First-principles data

Experimentally, UPdSb (P63/mmc) has a Sommerfeld coefficient of 62.1 mJ/(mol K²) (CaIn2 type, low-temperature C/T, lowest T or extrapolated to 0 K). UPdSb [P63/mmc] was studied in r²SCAN, where its energy above the convex hull equals 29 meV atom⁻¹, its atomisation energy per atom equals 4.78 eV atom⁻¹, its density of states at the Fermi energy equals 0.40 per eV per atom, its bare Sommerfeld coefficient equals 2.85 mJ/(mol K²), its calculated density equals 10.87 g cm⁻³ and its energy of formation including the spin-orbit interaction equals -0.714 eV atom⁻¹.